* Pb₂NbTaO₆ (P4/mmm, tetragonal): DFT-PBEsol unit-cell volume 131.9 Å³, number of formula units Z 1, volume per atom 13.19 Å³
* cubic spinel ZnGa₂O₄: rVV10 cell volume (Z = 8) 611.5 Å³
* AgBr₂ (P1̄, triclinic): HSEsol unit cell volume 514.6 Å³, number of formula units Z 6
* ZrSe₂ (R3m, rhombohedral): r2SCAN+D3(BJ) unit cell volume (hexagonal axes, 9 atoms) 229.1 Å³, volume per atom 25.46 Å³
* Bi₄WO₈Te (P4̄2m, tetragonal): DFT-r2SCAN unit cell volume 242.9 Å³, number of formula units Z 1
* Ta₁₉Ir₁₈Cu₃ (P4/nmm, tetragonal): DFT-r2SCAN unit cell volume 1246 Å³, number of formula units Z 2
* NaCuTe (P6₃/mmc, hexagonal): r2SCAN+rVV10 cell volume 139.5 Å³, number of formula units Z 2, volume per atom 23.25 Å³
* ZnBe₂Se₃ (Imm2, orthorhombic): r2SCAN+rVV10 unit-cell volume (12 atoms) 224.5 Å³, volume per atom 18.71 Å³